Computed values

CeBr3 in Cmcm / rev-vdW-DF2 (remark: other calculations of this phase find no net moment) / net moment: 1.0 μB per formula unit
Li2MnO2 in P-3m1 / HSE03 (remark: other calculations of this phase find no net moment) / net moment: 5.0 μB per formula unit
orthorhombic HfVO4 in Pmc2_1, orthorhombic / GGA-PBE (remark: another spin order may be lower) / net moment: 0.97 μB per formula unit
orthorhombic CrGaS2Cl2 in Pmm2, orthorhombic / rev-vdW-DF2 (remark: another spin order may be lower) / net moment: 3.0 μB per formula unit
TaON in Pca21 / rev-vdW-DF2 / net moment: 0.00 μB per formula unit
trigonal Mg2BeF6 in P-31m, trigonal / r2SCAN meta-GGA / net moment: 0.00 μB per formula unit
RaBa in Fd-3m / r2SCAN meta-GGA / net moment: 0.00 μB per formula unit
PdPtI4 in P21 / rev-vdW-DF2 / net moment: 0.00 μB per formula unit
tetragonal MnCu14Sn in P4/mmm, tetragonal / GGA-PBEsol (remark: another spin order may be lower) / net moment: 4.19 μB per formula unit
orthorhombic Ce2Al2GeSi in Imm2, orthorhombic / GGA-PBE (remark: another spin order may be lower) / net moment: 1.87 μB per formula unit
trigonal BaMg2N2 in P-3m1, trigonal / r2SCAN meta-GGA / net moment: 0.00 μB per formula unit
Ho5In3 in C2/m / r2SCAN meta-GGA (remark: 4f moments left out) / net moment: 0.00 μB per formula unit